First-principles data

Compound  System  Theory  Remark  U_eff = E(q+1) + E(q−1) − 2E(q) at q = +1 [eV]
amorphous SiN (atomic ratio Si:N = 42.9:57.1)  Cr replacing Si, mean of the individual site values  HSE06  this method failed its lab check in oxides; a learned potential made the glass; only 1 of 6 sites gave a value  1.06